{"compound": "MgNi2Sb", "space_group": "Fm-3m", "method": "a learned potential, Reuss's bound at 300 K, on a structure that the potential relaxed and DFT didn't", "MLFF Reuss bound on the bulk modulus at T = 300 K [GPa]": 115.0}